DFT results

Calculations on the Mössbauer signal from 151Eu nuclei in EuNp(PO4)2 (P-1) with r2SCAN yield a Eu Mössbauer isomer shift with respect to EuF3 of -5.8 mm/s.